[r²SCAN] Fe5Pt4 [I4/mmm]: volume = 13.8 Å³/atom